At the r²SCAN level, Rb2LaBiS4 (P2/m) (at 1 GPa) shows a hole effective mass (harmonic mean over directions) of 0.701 m₀, a Voigt–Reuss–Hill shear modulus of 24.73 GPa, a VRH Young's modulus of 62.88 GPa, a VRH Poisson's ratio of 0.271 and a longitudinal wave velocity of the polycrystalline aggregate of 4.136 km/s.
According to optB86b-vdW, Sr2Ca3Bi2O2 (P-4m2) has a hole effective mass (harmonic mean over directions) of 0.186 m₀ and an excess enthalpy over a mechanical mixture of P4/mmm Sr5Bi2O2 and P4/mmm Ca5Bi2O2 of 13.06 meV/atom.
According to TASK, Al4Te3SeAt4 (P1) has a hole effective mass (harmonic mean over directions) of 0.715 m₀.
At the MS-B86bl level, CsZnI3 (Cmc2_1) (remark: doubtful) shows a hole effective mass (harmonic mean over directions) of 0.891 m₀.
According to vdW-DF-C09, Y2Si3N6 (C2/m) (remark: doubtful) has a hole effective mass (harmonic mean over directions) of 1.033 m₀.
According to mTASK, Ti2Pt2SnSi (P-4m2) has a hole effective mass (harmonic mean over directions) of 0.628 m₀.
According to r²SCAN, Ba3Se2Te (P-3m1) has a hole effective mass (harmonic mean over directions) of 0.580 m₀, a Voigt–Reuss–Hill shear modulus of 21.04 GPa, a VRH Young's modulus of 52.53 GPa, an elastic constant C11 of 61.89 GPa and an elastic constant C12 of 19.31 GPa.
According to rVV10, SiH2Br2 (C2/c) (remark: doubtful) has a hole effective mass (harmonic mean over directions) of 2.519 m₀.